Simulation summary

| formula | symmetry | method | energy difference ΔE with respect to the P4322 ordered configuration [meV atom⁻¹] |
|---|---|---|---|
| orthorhombic ordered Si0.5Ge0.5 | No. 51 | rMS-RPBEl | 0.459 |